DFT results

potassium mercury antimonide (KHgSb) (space group #194), p-type transport by r2SCAN + spin-orbit coupling (remark: The undoped crystal's own electrons and holes change the coefficient by 10 μV/K or more up to 10¹⁸ per cm³ at 300 K, up to 10²⁰ at 600 K and up to 10²⁰ at 900 K, and the second set's often at heavier doping and lower temperature too. Those values, of which some even have their sign reversed, hang on the gap, and on giving electrons and holes the same relaxation time. r2SCAN usually makes a gap too narrow. HSE06 gives these bands a gap of 0.29 eV) -> thermopower at 300 K for a doping level of 1e+18 cm⁻³ 120 uV/K, thermopower at 300 K for a doping level of 1e+19 cm⁻³ 313 uV/K, thermopower at 300 K for a doping level of 1e+20 cm⁻³ 132 uV/K, thermopower at 300 K for a doping level of 1e+21 cm⁻³ 27 uV/K
C15 LaRu2 (space group #227) by DFT-r2SCAN -> distance between nearest ruthenium atoms 2.72 angstrom, nearest-neighbour bond length d(La–Ru) 3.19 angstrom
PdPt3 intermetallic (space group #139) by DFT-r2SCAN -> palladium 4d occupation number per atom 9.2, centroid of the occupied Pd 4d PDOS (E_F = 0) -2.90 eV, platinum 5d occupation number per atom 8.9, centroid of the occupied Pt 5d PDOS (E_F = 0) -3.31 eV
Ba2Nb5O9(001)/CaZn2P2(0001) stack by r2SCAN+rVV10 with HSE06 band edges (remark: this method failed a lab check: a barrier's change between two metals on one substrate) -> barrier height Φ_Bn 0.36 eV, barrier height Φ_Bp 1.14 eV